In experiments on SnO2 (P42/mnm), the standard entropy is 49.04 J/(mol K) (cassiterite, 298 K). We ran PET-OMAD-S (machine-learned potential) on rutile tin dioxide (SnO2) [P4₂/mnm, tetragonal] and found that its S(298.15 K) is 56.97 J/(mol K).

When CdTe (F-43m) is measured, the standard entropy is 100 J/(mol K) (single crystal, 298 K). We ran PBEsol on wurtzite cadmium telluride (CdTe) [P6₃mc, hexagonal] and found that its S(298.15 K) is 95.46 J/(mol K).

When tetragonal ordered Ge₀.₅Si₀.₅C [P4̄m2, tetragonal] is calculated with PET-OMAD-S (machine-learned potential), the S(298.15 K) is 23.38 J/(mol K).

Measurements on CuAlO2 (R-3m) find a standard entropy of 67 J/(mol K) (298 K). We ran PET-OMAD-S (machine-learned potential) on 2H-copper aluminum oxide (CuAlO2) and found that its S(298.15 K) is 68.96 J/(mol K).

We ran PET-OMAD-S (machine-learned potential) on NiAs-type PtSn [P6₃/mmc, hexagonal] (at 2 GPa) and found that its S(298.15 K) is 81.72 J/(mol K).

When hexagonal ZrWC₂ [P6̄m2, hexagonal] is calculated with PET-OMAD-S (machine-learned potential), the S(298.15 K) is 70.84 J/(mol K).

When trigonal RuRh [P3̄m1, trigonal] is calculated with PET-OMAD-S (machine-learned potential), the S(298.15 K) is 56.88 J/(mol K).

In experiments on MoC (phase not stated) at ambient pressure, the standard entropy is 36.67 J/(mol K) (298 K). When gamma-molybdenum monocarbide (MoC) (at 2.5 GPa) is calculated with PET-OMAD-S (machine-learned potential), the S(298.15 K) is 27.80 J/(mol K).

Experimentally, GaSb (F-43m) has a standard entropy of 18.18 cal/(mol K) (298.15 K). We ran PBEsol on wurtzite gallium antimonide (GaSb) [P6₃mc, hexagonal] and found that its S(298.15 K) is 77.90 J/(mol K).

We ran PBEsol on TiWN2 [P-6m2] and found that its S(298.15 K) is 57.80 J/(mol K).

We ran PET-OMAD-S (machine-learned potential) on hexagonal NaSnN [P6₃mc, hexagonal] and found that its S(298.15 K) is 79.32 J/(mol K).

When 2H-CuInO2 [P63/mmc] is calculated with PET-OMAD-S (machine-learned potential), the S(298.15 K) is 100.60 J/(mol K).

When trigonal BAlPSb [P3m1, trigonal] is calculated with PET-OMAD-S (machine-learned potential), the S(298.15 K) is 89.12 J/(mol K).

When trigonal GaIn₂P₃ [P3m1, trigonal] is calculated with PET-OMAD-S (machine-learned potential), the S(298.15 K) is 185.76 J/(mol K).

Experiment gives LiO (P63/mmc) a standard entropy of 13.5 cal/(mol K) for Li2O2 (hexagonal). When hexagonal LiO [P63/mmc] is calculated with PBEsol, the S(298.15 K) is 1.809 k_B per atom.

Measurements on NbB2 (P6/mmm) at ambient pressure find a standard entropy of 37.7 J/(mol K) (298 K). When hexagonal niobium diboride (NbB2) (at 4 GPa) is calculated with PBEsol, the S(298.15 K) is 38.04 J/(mol K).